Simulation summary

Rb2HfS3 (Pnma) by a photodiode's simulation (drift-diffusion, with HSE06's gap and AMSET on r2SCAN's bands) => photodiode 3 dB bandwidth 1.35 GHz, bandwidth × quantum efficiency 1.35 GHz, saturation current density J_sat 108.7 A/cm², quantum efficiency at a wavelength of 266 nm 100 %
ordered InAs0.6P0.4 (C2) by a photodiode's simulation (drift-diffusion, with HSE06's gap and carriers and r2SCAN+rVV10's spectrum) => photodiode 3 dB bandwidth 35.87 GHz, bandwidth × quantum efficiency 35.79 GHz, saturation current density J_sat 4488.4 A/cm², quantum efficiency at a wavelength of 850 nm 100 %